With PET-OMat-S (machine-learned potential), we obtain for Fe₇Co₆Ni in P2/m a volume of the conventional unit cell of 160.7 Å³ and a number of formula units Z of 1.
Calculations on Zr₅SSe₄Te₅ in P3m1 with rev-vdW-DF2 yield a cell volume V (15 atoms) of 406.3 Å³ and a volume per atom of 27.09 Å³.
With r2SCAN+U, we obtain for Li₃NiAl₂O₆ in P1̄ a conventional cell volume of 97.44 Å³ and a number of formula units Z of 1.
With GGA-PBEsol, we obtain for Y₂Ni₂GeSi in P6̄m2 a cell volume of 104.8 Å³ and a number of atoms in the cell of 6.
With GGA-PBE, we obtain for Zn2SSe in P3m1 a cell volume of 174.7 Å³ and a number of formula units Z of 2.
Calculations on SnSi₃ in P4̄m2 with MS-PBEl yield a conventional cell volume of 94.43 Å³, a number of formula units Z of 1 and a volume per atom of 23.61 Å³.
With r2SCAN+rVV10, we obtain for Ag₂HfBr₅I in I4mm a unit cell volume of 631.9 Å³ and a number of atoms in the cell of 18.
With GGA-PBEsol, we obtain for Mg₂SSe in P3m1 a unit cell volume of 97.06 Å³, a number of atoms in the cell of 4 and a volume per atom of 24.27 Å³.
Calculations on LaAsS in Pnma with r²SCAN yield a unit-cell volume (12 atoms) of 288.7 Å³ and a volume per atom of 24.06 Å³.
Calculations on Sc₄O₄SeS in P2/m with r2SCAN+rVV10 yield a cell volume (Z = 1) of 138.1 Å³.
With GGA-PBEsol, we obtain for Cs6Au4BrCl in I4/mmm a volume of the conventional unit cell (24 atoms) of 868.6 Å³.
With r²SCAN, we obtain for TbAu₃Al₇ in R3̄c a unit-cell volume (hexagonal axes) of 1178 Å³ and a number of formula units Z of 6.
With r²SCAN, we obtain for AuScS₂ in R3̄m a unit cell volume (hexagonal axes) of 273.0 Å³ and a number of formula units Z of 3.
Calculations on GaP3 in R-3m with GFN1-xTB (tight binding) yield a cell volume (hexagonal axes) of 423.7 Å³ and a number of formula units Z of 6.
With r²SCAN, we obtain for Cs2LiFeO4 in I-4m2 a volume of the conventional unit cell of 286.6 Å³, a number of atoms in the cell of 16 and a volume per atom of 17.91 Å³.
With r2SCAN+rVV10, we obtain for AlCl2F in Immm a conventional cell volume (8 atoms) of 143.7 Å³.
Calculations on Zr₂RuOsFe₂Sn₂ in P4̄2m with HISS yield a volume of the conventional unit cell (16 atoms) of 250.5 Å³ and a volume per atom of 15.66 Å³.
With r²SCAN, we obtain for Pb₄CaTe₅ in I4/mmm a unit cell volume of 690.2 Å³ and a number of formula units Z of 2.
With r²SCAN, we obtain for YMoN₂ in P1̄ a conventional cell volume of 191.4 Å³ and a number of formula units Z of 4.
With PET-OMat-S (machine-learned potential), we obtain for CoCuAl₅ in R3m a unit cell volume (hexagonal axes, Z = 3) of 303.5 Å³.
Calculations on PuAu₂Zn₃ in P6/mmm with r²SCAN yield a cell volume V (Z = 1) of 111.2 Å³.
Calculations on Al₇P₃As₄ in R3m with PET-OMAD-S (machine-learned potential) yield a unit cell volume (hexagonal axes, 42 atoms) of 916.0 Å³.
With optB86b-vdW, we obtain for In in Fm-3m a cell volume of 106.2 Å³, a number of atoms in the cell of 4 and a volume per atom of 26.55 Å³.
Calculations on Pb₇GaSn in P312 with PET-MAD-S 1.6 (machine-learned potential) yield a cell volume (Z = 1) of 269.0 Å³.
With r²SCAN, we obtain for dibismuth tetroxide (BiO₂) in C2/c a unit cell volume (24 atoms) of 342.9 Å³ and a volume per atom of 14.29 Å³.
Calculations on aurous iodide (AuI) in C2/m with rVV10 yield a unit cell volume (8 atoms) of 286.5 Å³.
Calculations on Cu₄H in Pm3̄m with r²SCAN yield a cell volume (Z = 1) of 48.60 Å³.
Calculations on RbKSe in Pnma with HSE12s yield a volume of the conventional unit cell (12 atoms) of 436.9 Å³ and a volume per atom of 36.41 Å³.
With r²SCAN, we obtain for BaLa₂O₂ in I4/mmm a unit-cell volume of 347.3 Å³, a number of atoms in the cell of 10 and a volume per atom of 34.73 Å³.
Calculations on RbTl2F7 in Cmmm with HSE yield a unit cell volume of 340.0 Å³ and a number of atoms in the cell of 20.
With PET-MAD-S 1.6+D3(BJ) (machine-learned potential), we obtain for Zr₂S₃Se in C2/m a conventional cell volume of 576.7 Å³ and a number of formula units Z of 4.
Calculations on Fe₆NiGe in P4/mmm with GGA-PBEsol yield a unit cell volume of 90.66 Å³, a number of atoms in the cell of 8 and a volume per atom of 11.33 Å³.